First-principles data

When orthorhombic BaAuI (Pnma) is calculated with r²SCAN+rVV10, the mass per unit volume is 7.29 g/cc and the atomisation energy per atom is 3.82 eV atom⁻¹.
We ran r2SCAN on orthorhombic Mn8GeSbTe4 (Cmmm) and found that its mass per unit volume is 5.22 g/cc, its E_compound − E_competing phases is 66 meV per atom, its atomisation energy per atom is 3.31 eV atom⁻¹ and its density of states at the Fermi energy is 0.34 per eV per atom.
We ran r²SCAN+rVV10 on tetragonal ZnBe4Te5 (I-4) and found that its mass per unit volume is 5.24 g/cc, its E_compound − E_competing phases is 6 meV per atom and its atomisation energy per atom is 3.44 eV atom⁻¹.
We ran r²SCAN+rVV10 on Zr0.53Ba0.47O0.931N0.399 glass (remark: a learned potential made the glass) and found that its dens. is 5.34 g/cc.
When monoclinic Li2Cu2CrTe4 (C2/m) is calculated with r2SCAN, the mass per unit volume is 5.701 g/cc, the average nearest-neighbor distance is 2.672 Å, the a-axis lattice constant is 15.19 Å, the unit-cell edge length b is 3.925 Å, the lattice parameter c is 7.825 Å and the β angle of the conventional unit cell is 118.6 degrees.
We ran r2SCAN on orthorhombic Ho4Ga2AlSi2 (Cmcm) and found that its mass per unit volume is 7.64 g/cc, its E_compound − E_competing phases is 36 meV per atom and its density of states at the Fermi energy is 0.49 per eV per atom.
When monoclinic CuGeAsTe (C2/m) is calculated with r²SCAN+rVV10, the mass per unit volume is 5.85 g/cc, the E_compound − E_competing phases is 45 meV per atom, the atomisation energy per atom is 3.48 eV atom⁻¹ and the density of states at the Fermi energy is 0.26 per eV per atom.
We ran r²SCAN+rVV10 on Sb33Te42Se25 glass (remark: a learned potential made the glass) and found that its mass density ρm is 5.637 g/cc, its elastic modulus (E) is 21.646 GPa, its mean coordination number ⟨r⟩ is 2.624, its average bond distance is 2.796 Å and its energy of formation from the elements is -0.058 eV atom⁻¹.
When orthorhombic Co2PtB (Cmcm) is calculated with r2SCAN, the mass per unit volume is 12.76 g/cc, the E_compound − E_competing phases is 99 meV per atom, the atomisation energy per atom is 5.45 eV atom⁻¹ and the density of states at the Fermi energy is 0.66 per eV per atom.
We ran r²SCAN+rVV10 on wurtzite InP (P63mc) and found that its mass per unit volume is 4.75 g/cc and its atomisation energy per atom is 3.44 eV atom⁻¹. Measurements on InP (F-43m) find a cohesive energy of 155.7 kcal/mol, or 3.376 eV per atom (298 K). Measurements on InP (cubic, F-43m) find a density of 4.81 g/cm³ (300 K).
When ScPt3Zn2 (P-3m1) is calculated with r2SCAN (remark: elastically unstable), the mass per unit volume is 13.8 g/cc.
We ran r2SCAN on orthorhombic PbGa2O4 (Ama2) and found that its mass per unit volume is 6.43 g/cc, its E_compound − E_competing phases is 1 meV per atom and its atomisation energy per atom is 4.68 eV atom⁻¹.